Q: What does G0W0 and the Bethe-Salpeter equation, for the lowest exciton, which may be dark or indirect give for Ba3Tb2P4S16 [Pbcn] (on the r2SCAN structure) (remark: 4f levels left out)?
A: The theoretical optical (excitonic) gap is 3.75 eV.